First-principles data

Crystal, Symmetry, System, Method, Remark, ΔHf [eV per atom]
Na2YScS4, P2/m, -, r2SCAN+D3(BJ), doubtful: it includes the strain energy of another functional's geometry, -2.17
Ru₂Hf₂SiGe, "P-6m2, #187", superlattice period 2 + 2, DFT-HSE06, -, -0.75
PbGe₂Se₂Te, "P3m1, #156", -, DFT-PBEsol, -, -0.26
SrLaIr2P2, P-3m1, -, PET-MAD-S 1.6 (machine-learned potential), -, -1.19
Sn₂ScKBr₈, "P2/m, #10", -, r2SCAN+rVV10, -, -1.34
AuCsS, "Cmcm, #63", -, DFT-r2SCAN, -, -0.92
Ca₄Mg₄O₁₇P₄F₃, "C2, #5", -, DFT-r2SCAN, -, -3.10
In₂ZnMg₃, "P4/mmm, #123", -, DFT-r2SCAN, -, -0.10